Simulation summary

compound & symmetry & case & expt. & method & remark & result \\
\hline
orthorhombic LaCr$_{2}$C$_{2}$ (lanthanum chromium carbide) & Fddd & - & - & DFT (r2SCAN) & - & unscreened free-electron (Drude) plasma energy 2.06 eV; smallest principal Drude plasma energy ħω_p 1.80 eV; lowest volume plasmon energy E$_{p}$ 11.29 eV; solar absorptance at zero transmittance 50 %; VLT (10 nm film) 31 %; spectral extent of optical hyperbolicity 0.00 eV \\
trigonal BaOs$_{2}$O$_{6}$ (barium osmium oxide) & P$\bar{3}$1m & - & - & DFT (r2SCAN) & - & magnetic moment per atom 0.00 Bohr magnetons per atom \\
Mg2Mn2Ti & I4/mmm & - & - & DFT (PBEsol) & doubtful & C$_{13}$ 46.52 GPa; C$_{33}$ 98.98 GPa; C$_{44}$ 64.17 GPa; largest local spin magnetic moment μ$_{spin}$ 2.154 μB; ν$_{H}$ 0.208; longitudinal sound speed in the polycrystalline material 5.803 km/s \\
trigonal SrBi$_{2}$O$_{6}$ (strontium bismuth oxide) & P$\bar{3}$1m & - & - & HSE06+BSE & - & binding energy E$_{bind}$ of the lowest momentum-direct exciton 0.616 eV; energy of the lowest optically active exciton 2.505 eV \\
trigonal KAlVBr$_{6}$ (potassium aluminum vanadium bromide) & P$\bar{3}$1c & - & - & hybrid DFT (HSE06) & - & computed VBM–CBM gap 3.61 eV \\
hexagonal Hf$_{3}$Ni$_{2}$Cu$_{3}$ intermetallic & P$\bar{6}$2m & - & - & DFT (r2SCAN) & - & spectral extent of optical hyperbolicity 0.00 eV; avg. Im ε$_{inter}$ for λ from 800 to 2500 nm 47 \\
tetragonal AuCuIn intermetallic & I4mm & (100) surface plane, 8.5 Å thick film & - & BLYP & - & computed VBM–CBM gap 0.00 eV \\
CsCl-type OsTi & - & - & a = 3.077 Å (B2) & OFR2 & - & a 3.068 angstrom \\
monoclinic Li$_{2}$S$_{3}$Si & Cc & - & - & LC-ωPBE & - & computed VBM–CBM gap 9.28 eV \\
rhombohedral BBe$_{2}$FO$_{3}$ & R$\bar{3}$c & p-type transport & - & r2SCAN + SOC & - & Seebeck coefficient S at room temperature and doping concentration 1e+18 cm⁻³ 660 μV K⁻¹; Seebeck coefficient S at room temperature and doping concentration 1e+19 cm⁻³ 463 μV K⁻¹; Seebeck coefficient S at room temperature and doping concentration 1e+20 cm⁻³ 269 μV K⁻¹; Seebeck coefficient S at room temperature and doping concentration 1e+21 cm⁻³ 106 μV K⁻¹ \\
orthorhombic MnCoNi$_{14}$ intermetallic & Amm2 & -2.4% [010] uniaxial strain & - & DFT (PBEsol) & - & volume per atom 10.4 Å3/atom \\
monoclinic Tl$_{2}$PbZrSe$_{4}$ (thallium lead zirconium selenide) & C2/c & - & - & r2SCAN+rVV10 & - & second-order elastic constant C$_{46}$ 11.9 GPa \\
monoclinic scandium niobate (ScNbO$_{4}$) & C2/c & (010) surface plane, 10.5 Å thick film & - & PBEsol+DMFT & - & max. long-lived d moment (PM state) 0.041 μB; largest instantaneous d-shell moment m$_{inst}$ 1.382 μB \\
monoclinic molybdenum trioxide (MoO$_{3}$) & Pc & p-type transport & - & r2SCAN + SOC & - & Seebeck coefficient S at T = 600 K and doping concentration 1e+18 cm⁻³ 832 μV K⁻¹; Seebeck coefficient S at T = 600 K and doping concentration 1e+19 cm⁻³ 634 μV K⁻¹; Seebeck coefficient S at T = 600 K and doping concentration 1e+20 cm⁻³ 436 μV K⁻¹; Seebeck coefficient S at T = 600 K and doping concentration 1e+21 cm⁻³ 244 μV K⁻¹ \\
tetragonal Ra$_{3}$Pa$_{2}$O$_{7}$ (radium protactinium oxide) & I4/mmm & - & - & hybrid DFT (HSE06) & - & computed VBM–CBM gap 0.68 eV \\
CuAmBr6 & C2/m & - & - & r2SCAN+U+rVV10 & - & formation energy from the elements -0.99 eV per atom \\